Computed values

Sr2NbO4 (I4/mmm), on the lattice of Ba2NbO4
functional: r²SCAN+rVV10
density of states N(E) averaged over approximately EF ± 0.2 eV: 0.472 states/eV per atom